According to DFT-r2SCAN, Pt6Bi2P in C2/m has an average Bader charge of Pt of -0.38 e, an average Bader charge of Bi of 0.97 e and an average Bader charge of P of 0.33 e.
At the DFT-r2SCAN level, Ti12CoAl3 in P4/mmm shows an average Bader charge of Ti of 0.51 e, an average Bader charge of Co of -2.01 e and an average Bader charge of Al of -1.36 e.
According to DFT-r2SCAN, GaRhCa in P4/nmm, no. 129 has an average Bader charge of Ca of 1.36 e, an average Bader charge of Rh of -0.93 e and an average Bader charge of Ga of -0.43 e.
At the DFT-r2SCAN level, In2Sc in Cmmm, no. 65 shows an average Bader charge of Sc of 1.35 e and an average Bader charge of In of -0.68 e.